When orthorhombic ordered Zr$_{0.75}$Ti$_{0.25}$Se$_2$ (Amm2, #38) is calculated with r2SCAN, the unit-cell volume is 660.8 Å³ and the number of atoms in the cell is 24. We ran HSE06 on BaSrAl4Te4Se4 (C222) and found that its volume of the unit cell (28 atoms) is 890.5 Å³. We ran MACE-MPA-0 (machine-learned potential) on tetragonal Ge1 O8 Si2 Zr1 (I$\bar{4}$, #82) and found that its cell volume is 237.4 Å³, its number of atoms in the cell is 24 and its volume per atom is 9.893 Å³. When cubic Cu1 S1 Se1 (P2$_1$3, #198) is calculated with r2SCAN, the conventional cell volume (12 atoms) is 211.8 Å³. We ran r2SCAN on Ba3Au4In4 (Immm) and found that its volume of the conventional unit cell (Z = 2) is 602.6 Å³. When monoclinic Hg2 Te3 Zn1 (Cc, #9) is calculated with r2SCAN, the volume of the conventional unit cell is 789.8 Å³ and the number of atoms in the cell is 24. When orthorhombic Hf2 Si3 Zr4 (Amm2, #38) is calculated with LDA, the cell volume is 334.2 Å³ and the number of atoms in the cell is 18. We ran PBEsol on cubic C3 Ge1 Si4 (P$\bar{4}$3m, #215) and found that its unit-cell volume is 101.5 Å³ and its number of formula units Z is 1.